We ran DFT-r2SCAN on hexagonal Pb3 Yb5 (P6_3/mcm) and found that its total spin moment is 1.25 μB per formula unit.
When triclinic Cr2 Mn1 Te4 (P-1) is calculated with HSEsol, the total spin moment is 0.00 μB per formula unit.
When Rb2KFeF6 (Fm-3m) is calculated with MS2, the total spin moment is 5.0 μB per formula unit.
When tetragonal Dy1 Ga4 Ti2 (I4/mmm) is calculated with EV93 (remark: other calculations of this phase find no net moment), the total spin moment is 4.50 μB per formula unit.
We ran DFT-r2SCAN on PrNi2Si2 (I4/mmm) (remark: 4f moments left out) and found that its total spin moment is 0.00 μB per formula unit.
We ran r²SCAN+U+rVV10 on tetragonal Br6 K2 Mo1 (I4/m) and found that its total spin moment is 0.00 μB per formula unit.
We ran DFT-r2SCAN on cubic Hf7 Te1 (Fm-3m) and found that its total spin moment is 0.00 μB per formula unit.
We ran r²SCAN+rVV10 on trigonal Cs2 I1 Pr1 Te2 (P-3m1) (remark: 4f moments left out) and found that its total spin moment is 0.00 μB per formula unit.
When tetragonal Mn1 N1 (I4/mmm) is calculated with revPBE, the total spin moment is 0.00 μB per formula unit.
When orthorhombic Cr2 O5 Tl1 (Pmn2_1) is calculated with PBE+U, the total spin moment is 0.00 μB per formula unit.
When monoclinic F19 O5 V6 (Cm) is calculated with r²SCAN+U+rVV10, the total spin moment is 0.00 μB per formula unit.
We ran optB86b-vdW on TiVS3Se (Cm) (remark: another spin order may be lower) and found that its total spin moment is 0.97 μB per formula unit.